Formula; Symmetry; Method; net magnetic moment μ [Bohr magnetons per atom]
Fe₄PdZr; F-43m; HSE06; 1.7